Calculated properties

PET-MAD-S 1.6 (machine-learned potential) gives Ca2Sr2SiGe (space group P-4m2) a cell volume V (6 atoms) of 203.1 Å³.

PET-MAD-S 1.6 (machine-learned potential) gives CaZnF4 (space group Cmmm) a conventional cell volume (12 atoms) of 162.9 Å³.

DFT (PBEsol) predicts that cubic perovskite SrFeO3 (space group Pm-3m) has a unit cell volume (5 atoms) of 54.68 Å³.

DFT (PBEsol) gives PtAu3 (space group Pmm2) a unit cell volume of 65.96 Å³ and a number of formula units Z of 1.

DFT (PBE) predicts that SiBCP (space group R3m) has a unit cell volume (hexagonal axes) of 133.9 Å³ and a number of formula units Z of 3.

r2SCAN+rVV10 gives yellow-phase CsSnI3 (space group Pnma) a unit cell volume of 867.0 Å³ and a number of formula units Z of 4.

PBE+D3(BJ) gives CuScAsCl (space group R3m) a cell volume V (hexagonal axes, Z = 3) of 264.0 Å³.

PBEsol, at 300 K with vibrations, on the crystal relaxed again in that predicts that cubic barium fluoride (space group Fm-3m) has a unit cell volume of 235.9 Å³ and a number of atoms in the cell of 12.

DFT (PBEsol) gives LiAgRuH6 (space group P-6m2) a cell volume V (9 atoms) of 90.04 Å³.

PET-OMat (a learned potential that was trained on PBE), at its own relaxed structure and not DFT's gives Fe3C-type Pd3Si a conventional cell volume of 238.7 Å³, a number of formula units Z of 4 and a volume per atom of 14.92 Å³.

HSE06 hybrid DFT predicts that Sr2Ca2PBiO (space group I4mm) has a unit-cell volume of 368.5 Å³ and a number of formula units Z of 2.

r2SCAN meta-GGA predicts that BaSrBiBr (space group R-3m) has a volume of the unit cell (hexagonal axes, 24 atoms) of 1019 Å³.

PET-OMat-S (machine-learned potential) predicts that BeZnGe2Sb3P (space group P1) has a cell volume V of 202.4 Å³ and a number of atoms in the cell of 8.

r2SCAN+rVV10 predicts that Sb2S (space group P-3m1) has a cell volume of 246.7 Å³ and a number of formula units Z of 3.

SevenNet-l3i5 (machine-learned potential) predicts that Hf2ZrSnS8 (space group R3m) has a conventional cell volume (hexagonal axes, Z = 3) of 758.4 Å³.

r2SCAN+U predicts that Cs7Mn2F11 (space group Cmmm) has a unit cell volume of 902.4 Å³ and a number of atoms in the cell of 40.